Computed values

cubic AcOF [F-43m, cubic], (110) surface plane by r2SCAN → γ_surf 0.81 J/m2
trigonal CaAl12Si4O27 [P-3, trigonal], (11-22) surface plane, terminated by O (out of 3 O) over half a layer of O, 2 O (out of 3 O) and O by r2SCAN → γ_surf 1.60 J/m2
PrAs [Fm-3m], (111) surface, ending in half a plane of Pr over As by r2SCAN+rVV10 → γ_surf 1.76 J/m2
La2ScCrS6 [P21/c], (001) surface, ending in half a plane of La2S2 over 2 S, ScCr, 2 S and La2S2 by r2SCAN → γ_surf 1.13 J/m2
chalcopyrite CdGeP2 [I-42d, tetragonal], (103) surface plane by r2SCAN+rVV10 → γ_surf 0.92 J/m2
rhombohedral Cu6Zn [R-3, rhombohedral], (11-20) surface plane, 10.1 Å thick by HSE06 (remark: doubtful: it includes the strain energy of another functional's geometry) → γ_surf 1.50 J/m2
Ti3Ge2 [P4/mbm], (100) surface by r2SCAN → γ_surf 1.92 J/m2
orthorhombic Zn2SiS2 [Pmn21, orthorhombic], (100) surface plane by r2SCAN → γ_surf 0.78 J/m2